{"compound": "intermetallic LaCu", "space_group": "Cmcm", "method": "DFT-r2SCAN", "first-neighbor distance r(Cu–Cu) [Å]": 2.65, "La–Cu nearest-neighbor distance [Å]": 2.97}
{"compound": "Ba4TeSe3", "space_group": "I4/mmm", "method": "r2SCAN+rVV10", "Ba–Se nearest-neighbor distance [Å]": 3.24, "Ba–Te nearest-neighbor distance [Å]": 3.36}
{"compound": "TiZnSiO5", "space_group": "Cc", "method": "DFT-r2SCAN", "Si–O nearest-neighbor distance [Å]": 1.62, "Ti–O nearest-neighbor distance [Å]": 1.81, "Zn–O nearest-neighbor distance [Å]": 1.93}
{"compound": "C5H6N6", "space_group": "P2/c", "method": "r2SCAN+rVV10", "C–H nearest-neighbor distance [Å]": 1.08, "C–N nearest-neighbor distance [Å]": 1.32}
{"compound": "intermetallic SrAg7Al5", "space_group": "Imm2", "method": "DFT-r2SCAN", "first-neighbor distance r(Al–Al) [Å]": 2.68, "Ag–Al nearest-neighbor distance [Å]": 2.69, "Sr–Ag nearest-neighbor distance [Å]": 3.14}
{"compound": "Ca2NiGe3", "space_group": "Fmmm", "method": "DFT-r2SCAN", "Ni–Ge nearest-neighbor distance [Å]": 2.27, "Ca–Ge nearest-neighbor distance [Å]": 3.18}
{"compound": "MnTeO4", "space_group": "Cmmm", "method": "r2SCAN+U", "Te–O nearest-neighbor distance [Å]": 1.89, "Mn–O nearest-neighbor distance [Å]": 2.08}
{"compound": "thallium dysprosium sulfide (TlDyS2)", "space_group": "R-3m", "method": "r2SCAN+rVV10", "Dy–S nearest-neighbor distance [Å]": 2.74, "Tl–S nearest-neighbor distance [Å]": 3.21}
{"compound": "C16H17NO3S", "space_group": "P-1", "method": "r2SCAN+rVV10", "H–N nearest-neighbor distance [Å]": 1.02, "C–H nearest-neighbor distance [Å]": 1.08, "C–O nearest-neighbor distance [Å]": 1.22, "C–N nearest-neighbor distance [Å]": 1.35, "first-neighbor distance r(C–C) [Å]": 1.38, "C–S nearest-neighbor distance [Å]": 1.79}
{"compound": "lithium ytterbium tin oxide (Li2YbSnO4)", "space_group": "Imm2", "method": "DFT-r2SCAN", "Li–O nearest-neighbor distance [Å]": 2.02, "Sn–O nearest-neighbor distance [Å]": 2.03, "Yb–O nearest-neighbor distance [Å]": 2.23}
{"compound": "intermetallic Sc5Co4Ni", "space_group": "P4/mmm", "method": "DFT-r2SCAN", "Sc–Co nearest-neighbor distance [Å]": 2.69, "Sc–Ni nearest-neighbor distance [Å]": 2.74}
{"compound": "sodium lead ruthenium oxide (Na2PbRu3O8)", "space_group": "R3m", "method": "DFT-r2SCAN", "Ru–O nearest-neighbor distance [Å]": 1.97, "Na–O nearest-neighbor distance [Å]": 2.19, "Pb–O nearest-neighbor distance [Å]": 2.22}
{"compound": "Fr2PdBr5", "space_group": "P4/mmm", "method": "r2SCAN+rVV10", "Pd–Br nearest-neighbor distance [Å]": 2.49, "Fr–Br nearest-neighbor distance [Å]": 3.76}
{"compound": "C6H4BClFIO2", "space_group": "P-1", "method": "r2SCAN+rVV10", "I–Cl nearest-neighbor distance [Å]": 2.50}
{"compound": "sodium bismuth copper fluoride (Na2BiCuF8)", "space_group": "P-1", "method": "DFT-r2SCAN", "Cu–F nearest-neighbor distance [Å]": 1.75, "Bi–F nearest-neighbor distance [Å]": 2.23, "Na–F nearest-neighbor distance [Å]": 2.28}
{"compound": "CrMgSi2O6", "space_group": "C2/c", "method": "r2SCAN+U", "Si–O nearest-neighbor distance [Å]": 1.61, "Cr–O nearest-neighbor distance [Å]": 2.04, "Mg–O nearest-neighbor distance [Å]": 2.05}
{"compound": "intermetallic Ho6Cu16Al7", "space_group": "Fm-3m", "method": "DFT-r2SCAN", "Cu–Al nearest-neighbor distance [Å]": 2.50, "Ho–Cu nearest-neighbor distance [Å]": 2.91}
{"compound": "yttrium magnesium cobalt oxide (Y2MgCoO6)", "space_group": "P2_1/c", "method": "r2SCAN+U", "Co–O nearest-neighbor distance [Å]": 1.87, "Mg–O nearest-neighbor distance [Å]": 2.02, "Y–O nearest-neighbor distance [Å]": 2.25}
{"compound": "cesium sodium strontium chloride (CsNa3Sr4Cl12)", "space_group": "Im-3", "method": "r2SCAN+rVV10", "Na–Cl nearest-neighbor distance [Å]": 2.73, "Sr–Cl nearest-neighbor distance [Å]": 2.86, "Cs–Cl nearest-neighbor distance [Å]": 3.79}
{"compound": "palladium vanadium oxide (Pd2V2O7)", "space_group": "C2/c", "method": "DFT-r2SCAN", "V–O nearest-neighbor distance [Å]": 1.66, "Pd–O nearest-neighbor distance [Å]": 1.94}
{"compound": "ZnCuP2O7", "space_group": "P2_1/c", "method": "DFT-r2SCAN", "P–O nearest-neighbor distance [Å]": 1.50, "Cu–O nearest-neighbor distance [Å]": 1.92, "Zn–O nearest-neighbor distance [Å]": 2.01}
{"compound": "francium osmium oxide (Fr2OsO3)", "space_group": "P6_3/mmc", "method": "r2SCAN+rVV10", "Os–O nearest-neighbor distance [Å]": 1.78, "Fr–O nearest-neighbor distance [Å]": 3.03}
{"compound": "magnesium chromium sulfide (MgCr2S4)", "space_group": "Fd-3m", "method": "DFT-r2SCAN", "Cr–S nearest-neighbor distance [Å]": 2.42, "Mg–S nearest-neighbor distance [Å]": 2.43}
{"compound": "intermetallic Hf2CuGa2", "space_group": "C2/m", "method": "DFT-r2SCAN", "Cu–Ga nearest-neighbor distance [Å]": 2.35, "Hf–Ga nearest-neighbor distance [Å]": 2.73}